{"compound": "Co2TiGe", "space_group": "Fm-3m", "method": "DFT (r2SCAN)", "strongest Raman line [cm-1]": 227}
{"compound": "tetragonal zircon BiVO4", "space_group": "I41/amd", "method": "DFT (r2SCAN)", "strongest Raman line [cm-1]": 877, "strongest Raman line percent of area": 35, "strongest Raman line efficiency [×10⁻⁹ per cm per sr]": 1100, "total Raman efficiency [×10⁻⁹ per cm per sr]": 3200, "mean electronic permittivity": 5.33}
{"compound": "Li2Ga2GeS6", "space_group": "Fdd2", "method": "DFT (r2SCAN)", "strongest Raman line [cm-1]": 311, "strongest Raman line percent of area": 30, "strongest Raman line efficiency [×10⁻⁹ per cm per sr]": 720, "total Raman efficiency [×10⁻⁹ per cm per sr]": 2400, "mean electronic permittivity": 4.65}
{"compound": "Zn4B6O13", "space_group": "I-43m", "method": "DFT (r2SCAN)", "strongest Raman line [cm-1]": 422, "strongest Raman line percent of area": 27, "strongest Raman line efficiency [×10⁻⁹ per cm per sr]": 6.0, "total Raman efficiency [×10⁻⁹ per cm per sr]": 22, "mean electronic permittivity": 3.11}
{"compound": "tysonite LaF3", "space_group": "P-3c1", "method": "DFT (r2SCAN)", "strongest Raman line [cm-1]": 376, "strongest Raman line percent of area": 17, "strongest Raman line efficiency [×10⁻⁹ per cm per sr]": 18, "total Raman efficiency [×10⁻⁹ per cm per sr]": 100, "mean electronic permittivity": 2.76}
{"compound": "Ce2N2Se", "space_group": "P-3m1", "method": "DFT (r2SCAN)", "strongest Raman line [cm-1]": 380, "strongest Raman line percent of area": 70, "strongest Raman line efficiency [×10⁻⁹ per cm per sr]": 10000, "total Raman efficiency [×10⁻⁹ per cm per sr]": 15000, "mean electronic permittivity": 11.70}
{"compound": "CaBr2·6H2O", "space_group": "P321", "method": "r2SCAN+rVV10 and r2SCAN", "strongest Raman line [cm-1]": 3571, "strongest Raman line percent of area": 31, "strongest Raman line efficiency [×10⁻⁹ per cm per sr]": 160, "total Raman efficiency [×10⁻⁹ per cm per sr]": 510, "mean electronic permittivity": 2.58}
{"compound": "CaAgTeF", "space_group": "P4/nmm", "method": "DFT (r2SCAN)", "strongest Raman line [cm-1]": 213, "strongest Raman line percent of area": 25, "strongest Raman line efficiency [×10⁻⁹ per cm per sr]": 350, "total Raman efficiency [×10⁻⁹ per cm per sr]": 1400, "mean electronic permittivity": 6.09}
{"compound": "AlSiS", "space_group": "R-3m", "method": "r2SCAN+rVV10 and r2SCAN", "strongest Raman line [cm-1]": 158, "strongest Raman line percent of area": 73, "strongest Raman line efficiency [×10⁻⁹ per cm per sr]": 2400, "total Raman efficiency [×10⁻⁹ per cm per sr]": 3200, "mean electronic permittivity": 6.59}
{"compound": "CaFe2O4-type BaLa2O4", "method": "DFT (r2SCAN)", "strongest Raman line [cm-1]": 321, "strongest Raman line percent of area": 11, "strongest Raman line efficiency [×10⁻⁹ per cm per sr]": 61, "total Raman efficiency [×10⁻⁹ per cm per sr]": 540, "mean electronic permittivity": 4.22}
{"compound": "YInS2", "space_group": "R3m", "method": "r2SCAN+rVV10 and r2SCAN", "strongest Raman line [cm-1]": 69, "strongest Raman line percent of area": 42, "strongest Raman line efficiency [×10⁻⁹ per cm per sr]": 1300, "total Raman efficiency [×10⁻⁹ per cm per sr]": 3100, "mean electronic permittivity": 7.98}
{"compound": "BaAu2S2", "space_group": "I41/amd", "method": "r2SCAN+rVV10 and r2SCAN", "strongest Raman line [cm-1]": 347, "strongest Raman line percent of area": 68, "strongest Raman line efficiency [×10⁻⁹ per cm per sr]": 350, "total Raman efficiency [×10⁻⁹ per cm per sr]": 510, "mean electronic permittivity": 5.95}
{"compound": "P2TeS6", "space_group": "R3", "method": "r2SCAN+rVV10 and r2SCAN", "strongest Raman line [cm-1]": 239, "strongest Raman line percent of area": 36, "strongest Raman line efficiency [×10⁻⁹ per cm per sr]": 6400, "total Raman efficiency [×10⁻⁹ per cm per sr]": 18000, "mean electronic permittivity": 7.79}
{"compound": "Ca3BiP", "space_group": "Pnma", "method": "r2SCAN+rVV10 and r2SCAN", "strongest Raman line [cm-1]": 111, "strongest Raman line percent of area": 44, "strongest Raman line efficiency [×10⁻⁹ per cm per sr]": 4800, "total Raman efficiency [×10⁻⁹ per cm per sr]": 11000, "mean electronic permittivity": 8.62}
{"compound": "CaIn2ZrO6", "space_group": "R3", "method": "DFT (r2SCAN)", "strongest Raman line [cm-1]": 264, "strongest Raman line percent of area": 15, "strongest Raman line efficiency [×10⁻⁹ per cm per sr]": 49, "total Raman efficiency [×10⁻⁹ per cm per sr]": 320, "mean electronic permittivity": 4.15}
{"compound": "Rb2MgH4", "space_group": "Pnma", "method": "DFT (r2SCAN)", "strongest Raman line [cm-1]": 1370, "strongest Raman line percent of area": 59, "strongest Raman line efficiency [×10⁻⁹ per cm per sr]": 160, "total Raman efficiency [×10⁻⁹ per cm per sr]": 270, "mean electronic permittivity": 2.67}